Simulation summary

CsTlRuBr6 in F-43m; AM05 (remark: another spin order may be lower); total spin moment per formula unit 2.00 μB
Mn4ThCa2Ge4 in I4/mmm; DFT-r2SCAN; total spin moment per formula unit 0.00 μB
TiBr2I in Ama2; MS2; total spin moment per formula unit 0.19 μB
AuLaBa2 in P4mm; DFT-r2SCAN; total spin moment per formula unit 0.66 μB
Cu3La3As4 in C2/m; r2SCAN+rVV10; total spin moment per formula unit 0.00 μB
iron tetrapolyvanadate in P21/c; r2SCAN+U; total spin moment per formula unit 0.00 μB
EuOs4B4 in P42/n; DFT-r2SCAN; total spin moment per formula unit 5.78 μB
CrTiC2 in R-3m; DFT-r2SCAN (remark: the magnetic order is undecided); total spin moment per formula unit 1.78 μB
IrCo3 in Pm-3m; PW91; total spin moment per formula unit 3.92 μB
K2CdIn2Bi4 in Cmce; r2SCAN+rVV10; total spin moment per formula unit 0.00 μB
manganese disilicide in Fm-3m; PBEsol+SOC (remark: another spin order may be lower); total spin moment per formula unit 1.69 μB
Ta5Ti in P21/m; DFT-r2SCAN (remark: the magnetic order is undecided); total spin moment per formula unit 0.00 μB
Pd5Ba in P6/mmm; DFT-PBE; total spin moment per formula unit 0.00 μB
beta-cadmium diphosphide; DFT-HSE06; total spin moment per formula unit 0.00 μB
delafossite RhCuO2; DFT-PBE; total spin moment per formula unit 0.00 μB
TaInSr2O6 in C2; DFT-r2SCAN; total spin moment per formula unit 0.00 μB
TaFeSe3 in P21/m; DFT (LDA) (remark: not the ground state); total spin moment per formula unit 2.38 μB
GaCd2AgS4 in P2; DFT-r2SCAN; total spin moment per formula unit 0.00 μB
Be2CdHgTe4 in I-42m; DFT-r2SCAN; total spin moment per formula unit 0.00 μB
Al6HoCa in P-6m2; DFT-r2SCAN (remark: 4f moments left out); total spin moment per formula unit 0.00 μB
Cr2K3P3S12 in P21/c; PBE+U (remark: it relaxed far from the starting structure); total spin moment per formula unit 6.0 μB
Ir2Os in I4/mmm; r2SCAN+rVV10; total spin moment per formula unit 0.00 μB
2H-molybdenum disulphide in P63/mmc; r2SCAN+rVV10; total spin moment per formula unit 0.00 μB
Hf2NiS4 in Cm; r2SCAN+rVV10; total spin moment per formula unit 0.00 μB